RbLiY2O4 (space group Cmcm, #63) was studied in r2SCAN, where its mean Bader charge (Rb) equals 0.80 e, its mean Bader charge (Li) equals 0.87 e, its mean Bader charge (Y) equals 2.16 e and its mean Bader charge (O) equals -1.50 e.
Within r2SCAN, pyrochlore samarium stannate is found to have a mean Bader charge (Sm) of 2.23 e, a mean Bader charge (Sn) of 2.58 e and a mean Bader charge (O) of -1.37 e.
Within r2SCAN, orthorhombic LuAP is found to have a mean Bader charge (Lu) of 2.21 e, a mean Bader charge (Al) of 2.59 e and a mean Bader charge (O) of -1.60 e.
Ag2Au6Zn (space group P42/mnm) was studied in r2SCAN, where its mean Bader charge (Ag) equals 0.23 e, its mean Bader charge (Au) equals -0.19 e and its mean Bader charge (Zn) equals 0.65 e.
Within r2SCAN, CaHfPt2 (space group P4/mmm, #123) is found to have a mean Bader charge (Ca) of 1.37 e, a mean Bader charge (Hf) of 1.90 e and a mean Bader charge (Pt) of -1.64 e.
Within r2SCAN, STAS (Sr3Al3TaSi2O14) is found to have a mean Bader charge (Sr) of 1.68 e, a mean Bader charge (Al) of 2.57 e, a mean Bader charge (Ta) of 3.07 e, a mean Bader charge (Si) of 3.31 e and a mean Bader charge (O) of -1.60 e.
Within r2SCAN, Sr2PdCu4Si3 (space group P-4m2, #115) is found to have a mean Bader charge (Sr) of 1.37 e, a mean Bader charge (Pd) of -0.55 e, a mean Bader charge (Cu) of -0.29 e and a mean Bader charge (Si) of -0.35 e.
Within r2SCAN, Fe8As (space group I4/mmm) is found to have a mean Bader charge (Fe) of 0.09 e and a mean Bader charge (As) of -0.73 e.
Within r2SCAN, LiBa2GaO4 (space group P21/m, #11) is found to have a mean Bader charge (Li) of 0.89 e, a mean Bader charge (Ba) of 1.54 e, a mean Bader charge (Ga) of 1.80 e and a mean Bader charge (O) of -1.44 e.
Within r2SCAN+rVV10, InTe (space group Fm-3m) is found to have a mean Bader charge (In) of 0.67 e and a mean Bader charge (Te) of -0.67 e.
Within r2SCAN+U+rVV10, Fr2NiBr5 (space group I4mm, #107) is found to have a mean Bader charge (Fr) of 0.86 e, a mean Bader charge (Ni) of 0.94 e and a mean Bader charge (Br) of -0.53 e.
Within r2SCAN+rVV10, K4TlAt5 (space group I4/mmm) is found to have a mean Bader charge (K) of 0.81 e, a mean Bader charge (Tl) of 0.53 e and a mean Bader charge (At) of -0.76 e.
Within r2SCAN, Na3Pb2NpS6 (space group C2/m, #12) is found to have a mean Bader charge (Na) of 0.87 e, a mean Bader charge (Pb) of 1.07 e, a mean Bader charge (Np) of 2.05 e and a mean Bader charge (S) of -1.13 e.
ZrPdAu (space group I4mm, #107) was studied in r2SCAN, where its mean Bader charge (Zr) equals 1.81 e, its mean Bader charge (Pd) equals -0.79 e and its mean Bader charge (Au) equals -1.02 e.
Within r2SCAN+rVV10, ordered Cd0.75Zn0.25Te (space group P-43m, #215) is found to have a mean Bader charge (Cd) of 0.60 e, a mean Bader charge (Zn) of 0.62 e and a mean Bader charge (Te) of -0.60 e.
Y4Mg3Co (space group P4/mmm) was studied in r2SCAN, where its mean Bader charge (Y) equals 1.08 e, its mean Bader charge (Mg) equals -0.75 e and its mean Bader charge (Co) equals -2.06 e.
Within r2SCAN, RbLi4Ag3F12 (space group Im-3, #204) is found to have a mean Bader charge (Rb) of 0.90 e, a mean Bader charge (Li) of 0.92 e, a mean Bader charge (Ag) of 1.34 e and a mean Bader charge (F) of -0.72 e.
Within r2SCAN, SrCa2TeO6 (space group R-3) is found to have a mean Bader charge (Sr) of 1.61 e, a mean Bader charge (Ca) of 1.61 e, a mean Bader charge (Te) of 3.43 e and a mean Bader charge (O) of -1.38 e.
Bi2MgMnO6 (space group P21/c, #14) was studied in r2SCAN+U, where its mean Bader charge (Bi) equals 1.97 e, its mean Bader charge (Mg) equals 1.76 e, its mean Bader charge (Mn) equals 2.00 e and its mean Bader charge (O) equals -1.28 e.
LiTlIBr (space group P63mc) was studied in r2SCAN+rVV10, where its mean Bader charge (Li) equals 0.90 e, its mean Bader charge (Tl) equals 0.64 e, its mean Bader charge (I) equals -0.81 e and its mean Bader charge (Br) equals -0.72 e.
Within r2SCAN+rVV10, Na2Pb3ThS6 (space group C2/m) is found to have a mean Bader charge (Na) of 0.86 e, a mean Bader charge (Pb) of 1.07 e, a mean Bader charge (Th) of 2.33 e and a mean Bader charge (S) of -1.21 e.
WAlGe (space group Fdd2) was studied in r2SCAN, where its mean Bader charge (W) equals -0.89 e, its mean Bader charge (Al) equals 1.77 e and its mean Bader charge (Ge) equals -0.88 e.
Ni3Zn3Ge (space group R-3m) was studied in r2SCAN, where its mean Bader charge (Ni) equals -0.26 e, its mean Bader charge (Zn) equals 0.27 e and its mean Bader charge (Ge) equals -0.03 e.
FeRh9Ir2 (space group P4/mmm) was studied in r2SCAN, where its mean Bader charge (Fe) equals 0.76 e, its mean Bader charge (Rh) equals -0.05 e and its mean Bader charge (Ir) equals -0.16 e.